Simulation summary

- PbMg4TeS2Se2 in Cm: SOGGA mean electron effective mass 0.42 m_e
- BaPdO₃ in P6₃mc: OFR2 mean electron effective mass 1.39 m_e
- NaAu3HfTe4 in P-43m, +1.2% biaxial strain in the (001) plane: GGA-PBEsol mean electron effective mass 0.12 m_e
- La3CuSnSe7 in P63: r2SCAN+rVV10 mean electron effective mass 0.78 m_e
- Rb2Mg2PBi in P4mm: r2SCAN+D4 mean electron effective mass 0.15 m_e
- TlAlTiO4 in Imm2: r²SCAN mean electron effective mass 0.63 m_e
- NaAg₃ZrTe₄ in P4̄3m: AK13 mean electron effective mass 1.80 m_e
- Na₂HI in P4/mmm: r²SCAN mean electron effective mass 0.43 m_e
- Li₈PtO₆ in R3̄: r²SCAN mean electron effective mass 3.50 m_e
- SrTaO₂N in Ama2: r²SCAN mean electron effective mass 0.51 m_e
- Ga₂AlB₃N₂P₄ in Cm: r²SCAN mean electron effective mass 0.25 m_e
- MgAg₂GeS₄ in I4̄: r²SCAN mean electron effective mass 0.22 m_e
- NaZn₂AlSe₄ in I4̄2m: r2SCAN+rVV10 mean electron effective mass 0.18 m_e
- C₂H₆N₄Se₂ in P2₁/c: LDA mean electron effective mass 3.77 m_e
- CaMg₂Bi₂ in P3̄m1: HSE06 + SOC mean electron effective mass 0.25 m_e
- V(CO₃)₂ in C2/c: r2SCAN+U mean electron effective mass 3.80 m_e